Calculated properties

1. Ta2C/6H-SiC(0001) contact: r2SCAN interface energy per unit area 1.37 J/m^2
2. α-FeSi2/Ga2AsP(110) contact: r2SCAN interface energy per unit area 1.81 J/m^2
3. ScRh/F-terminated diamond(100) contact: r2SCAN interface energy per unit area -2.39 J/m^2
4. Ba/AlGaN2(0001) contact: r2SCAN interface energy per unit area 0.57 J/m^2
5. RhBi/6H-SiC(0001) contact: r2SCAN interface energy per unit area 1.06 J/m^2
6. Sr/AlSb(001) contact: r2SCAN interface energy per unit area -3.04 J/m^2
7. Be/GaN(0001) contact: r2SCAN interface energy per unit area 0.31 J/m^2
8. ScAl3 on ZnO(000-1): r2SCAN interface energy per unit area -4.75 J/m^2